DFT results

When LaZrPd6 (#123) (+0.75% uniaxial strain along [100]) is calculated with DFT-PBEsol, the average volume per atom is 16.8 A^3/atom.

When PuMg2Bi2 (#164) is calculated with r²SCAN+rVV10, the Pu atomic magnetic moment μ(Pu) is 5.53 Bohr magnetons and the Bi atomic magnetic moment μ(Bi) is -0.04 Bohr magnetons.